{"compound": "Cu1 In1 Sb2", "space_group": "P2/m", "system": "with the lattice vectors of InAuSb2", "method": "DFT (r2SCAN)", "remark": "doubtful", "Fermi velocity averaged over the Fermi surface [10⁵ m/s]": 7.333}